First-principles data

[DFT-PBEsol] Au3Sn2Sb (space group #15): bulk modulus K = 77 GPa
[r2SCAN+rVV10] CeSI (cerium sulfide iodide) (space group #61): E_VBM − E_VBM(opposite spin) = 1.29 eV, spin splitting between the conduction band edges = 0.40 eV